DFT results

compound; symmetry; theory; remark; result
AuRuF7; P21/c; r2SCAN+rVV10; -; "unit-cell volume (36 atoms) 489.2 Å³; volume per atom 13.59 Å³"
spinel LiTi2O4; -; LAK; -; "cell volume V 601.4 Å³; number of atoms in the cell 56"
BaB2O4 (barium metaborate); C2/c; DFT (r2SCAN); -; "volume of the conventional unit cell 394.5 Å³; number of formula units Z 4"
Pb4Sn2SeSTe4; Cm; DFT (r2SCAN); doubtful: the cells may differ in a second way, such as a distortion that only some of them made, so their differences needn't come from the stated change; "cell volume V 774.5 Å³; number of atoms in the cell 24"
Sn3WO6; C2/c; hybrid DFT (HSE06); -; cell volume V (Z = 4) 672.0 Å³
Ca3BiTe2; P-3m1; r2SCAN+rVV10; -; volume of the conventional unit cell (Z = 1) 195.5 Å³
Nb2ReS6; Cm; vdW-DF3-opt2; -; "volume of the unit cell 328.7 Å³; number of formula units Z 2"
YAl3 (yttrium trialuminide); Fm-3m; DFT (PBEsol); -; "unit-cell volume 312.6 Å³; number of formula units Z 4"
YAl; Cmcm; DFT (r2SCAN); -; volume of the unit cell (Z = 4) 204.6 Å³
Li2CoGeO4; P2/m; PET-OMat-S (machine-learned potential); -; "unit cell volume (8 atoms) 72.96 Å³; volume per atom 9.120 Å³"
ZnSnSb2; R32; DFT (r2SCAN); -; "unit cell volume (hexagonal axes) 1423 Å³; number of formula units Z 9"
ReMoO6; P4mm; PET-OMAD-S (machine-learned potential); -; "volume of the conventional unit cell (Z = 1) 107.1 Å³; volume per atom 13.39 Å³"
AuCuSO; R3m; DFT (r2SCAN); -; "conventional cell volume (hexagonal axes) 211.4 Å³; number of formula units Z 3"
CsCl-type TiRu; -; DFT (r2SCAN); -; conventional cell volume (2 atoms) 28.82 Å³
Ag2In2GeSe6; Cc; optB86b-vdW; -; conventional cell volume (Z = 4) 1155 Å³
filled skutterudite CeRu4P12; -; revPBE; -; volume of the conventional unit cell (34 atoms) 534.5 Å³
L10 NiFe; -; DFT (LDA); -; unit cell volume (Z = 1) 20.64 Å³
Pd2Cu5; C2/c; r2SCAN+rVV10; -; "unit cell volume 346.4 Å³; number of formula units Z 4; volume per atom 12.37 Å³"
CrCl2 (chromium dichloride); Pnnm; B3LYP; -; volume of the unit cell (Z = 2) 169.0 Å³
In7V8MoO28; P1; r2SCAN+U; -; "volume of the unit cell 590.0 Å³; number of formula units Z 1"
YZrIr2Ga4; Amm2; DFT (r2SCAN); -; "cell volume V 277.6 Å³; number of atoms in the cell 16"
ordered Sc0.5Ga0.5N; P3m1; PET-MAD-S 1.6 (machine-learned potential); -; "unit cell volume 51.49 Å³; number of atoms in the cell 4"
InGaPSb; P3m1; DFT (PBEsol); -; "volume of the unit cell 107.6 Å³; number of formula units Z 1"
PtPdNi4; F-43m; PET-OMat-S (machine-learned potential); -; "volume of the conventional unit cell (24 atoms) 297.6 Å³; volume per atom 12.40 Å³"